Simulation summary

| formula | space group | theory | λ<sub>dip</sub> (reflectance) [nm] | reflectance at the dip [%] |
|---|---|---|---|---|
| tetragonal In<sub>3</sub>ZnMg<sub>12</sub> | P4/mmm, no. 123 | r2SCAN | 520 | 81 |
| NbGa | Cmcm | r2SCAN | 400 | 45 |
| tetragonal Au<sub>9</sub>Ag<sub>2</sub>Mg | P4/mmm, no. 123 | r2SCAN | 440 | 44 |
| CaRu2SiC | Cmcm | r2SCAN | 600 | 42 |
| tetragonal Mn<sub>5</sub>CrTi<sub>4</sub> | P4/mmm, no. 123 | r2SCAN | 540 | 44 |
| rhombohedral Co<sub>2</sub>Fe<sub>3</sub> | R-3m, no. 166 | r2SCAN | 530 | 48 |
| trigonal PtBiSrO<sub>6</sub> | P312, no. 149 | r2SCAN | 420 | 13 |
| tetragonal Ag<sub>2</sub>ScLa | P4/mmm, no. 123 | r2SCAN | 540 | 47 |
| orthorhombic GaPtSr | Pnma, no. 62 | r2SCAN | 460 | 43 |
| tetragonal Sn<sub>3</sub>In<sub>4</sub>MgBa<sub>2</sub> | P-4m2, no. 115 | r2SCAN | 520 | 58 |
| hexagonal Zn<sub>2</sub>MgSc | P6<sub>3</sub>/mmc, no. 194 | r2SCAN | 430 | 43 |
| Hf6GaAs2 | P-62m | r2SCAN | 410 | 38 |
| orthorhombic SnGaAg<sub>2</sub>Te<sub>4</sub> | Fmm2, no. 42 | r2SCAN+rVV10 | 670 | 25 |
| rhombohedral AgTi<sub>2</sub>N | R-3m, no. 166 | r2SCAN | 650 | 45 |
| Heusler SnTiPd<sub>2</sub> | Fm-3m, no. 225 | r2SCAN | 390 | 41 |
| cubic MgScYLa | F-43m, no. 216 | r2SCAN | 550 | 55 |
| monoclinic CuAgS<sub>4</sub> | P2/c, no. 13 | r2SCAN | 520 | 14 |
| HfZr2IrAg2Al3 | Amm2 | r2SCAN | 400 | 40 |
| LaCuIn6 | P4/mmm | r2SCAN | 670 | 62 |
| orthorhombic Zr<sub>2</sub>KSe<sub>6</sub> | Immm, no. 71 | r2SCAN+rVV10 | 400 | 26 |
| monoclinic ordered Ba<sub>0.5</sub>Ca<sub>0.5</sub>Sb<sub>2</sub> | Pm, no. 6 | r2SCAN+rVV10 | 660 | 45 |
| orthorhombic ZnCu<sub>3</sub>Ti | Cmcm, no. 63 | r2SCAN | 480 | 42 |
| tetragonal Fe<sub>2</sub>NbTi | P4/mmm, no. 123 | r2SCAN | 480 | 51 |
| tetragonal Bi<sub>2</sub>InZr | P4/mmm, no. 123 | r2SCAN+rVV10 | 410 | 48 |
| Pd4GeSi3 | Pm | r2SCAN | 740 | 48 |
| tetragonal Bi<sub>2</sub>Sc<sub>2</sub>BaO | P4/mmm, no. 123 | r2SCAN+rVV10 | 700 | 33 |
| orthorhombic Rh<sub>4</sub>Sc<sub>3</sub>P<sub>4</sub> | Immm, no. 71 | r2SCAN | 700 | 44 |
| monoclinic PtPdRh<sub>6</sub> | C2/m, no. 12 | r2SCAN | 400 | 75 |
| tetragonal Be<sub>2</sub>Rh<sub>2</sub>Li | P4/mbm, no. 127 | r2SCAN | 500 | 45 |
| tetragonal ZnRh<sub>2</sub>Ta | I4/mmm, no. 139 | r2SCAN | 430 | 48 |
| tetragonal Cr<sub>2</sub>SrP<sub>2</sub> | I4/mmm, no. 139 | r2SCAN | 460 | 29 |
| SrRh2GaSi | P4/nmm | r2SCAN | 470 | 49 |